First-principles data

At the PET-OMAD-S (machine-learned potential) level, Ru<sub>3</sub>Rh<sub>4</sub> (C2/m) shows a unit cell volume (14 atoms) of 187.8 Å³. According to PET-OMAD-S (machine-learned potential), HfTiO<sub>4</sub> (hafnium titanate) (Pmma) has a unit cell volume (12 atoms) of 150.6 Å³ and a volume per atom of 12.55 Å³. At the PBEsol level, TiRu<sub>2</sub>CN<sub>2</sub> (P-3m1) shows a unit cell volume of 57.20 Å³, a number of atoms in the cell of 6 and a volume per atom of 9.533 Å³. According to r²SCAN, CsLaMn<sub>4</sub>N<sub>4</sub> (P4/mmm) has a unit cell volume (10 atoms) of 147.8 Å³ and a volume per atom of 14.78 Å³. At the HSE06 level, tetragonal silver tantalate shows a unit cell volume (Z = 2) of 122.0 Å³. According to rSCAN, OsAl (Pm-3m) has a unit cell volume (Z = 1) of 26.93 Å³. According to PET-OMat-S (machine-learned potential), Mg<sub>3</sub>Y<sub>3</sub>PdSi<sub>2</sub> (P-62m) has a unit cell volume of 193.5 Å³, a number of formula units Z of 1 and a volume per atom of 21.50 Å³. According to r²SCAN, In<sub>3</sub>As<sub>2</sub> (P-3m1) has a unit cell volume (5 atoms) of 133.2 Å³. According to r²SCAN, MgTi<sub>4</sub>SnC<sub>2</sub> (P-6m2) has a unit cell volume of 121.6 Å³ and a number of formula units Z of 1. At the HSEsol level, Cd<sub>7</sub>Zn<sub>24</sub>AlPTe<sub>31</sub> (R3m) shows a unit cell volume (hexagonal axes) of 5553 Å³ and a number of formula units Z of 3. At the LDA level, TiReFeIr (P4mm) shows a unit cell volume (4 atoms) of 53.04 Å³. At the PET-OMat-S (machine-learned potential) level, ZrTi<sub>2</sub>NiSi<sub>4</sub> (Pm) shows a unit cell volume (8 atoms) of 119.6 Å³.